{"formula": "Mg3ZnTe4", "sg": "I-42m", "case": "temperature: 300", "xc": "derived from AMSET without the carriers' screening of phonons (r2SCAN's bands fitted to HSE06's, with spin-orbit coupling), and from the phonons' Boltzmann equation (r2SCAN)", "peak figure of merit with holes at 900 K for the lattice scaled from 300 K": 0.268}
{"formula": "PbSiO3", "sg": "R-3", "xc": "derived from AMSET without the carriers' screening of phonons (r2SCAN's bands fitted to HSE06's, with spin-orbit coupling), and from the phonons' Boltzmann equation (r2SCAN+rVV10)", "peak figure of merit with holes at 900 K for the lattice scaled from 300 K": 0.0496}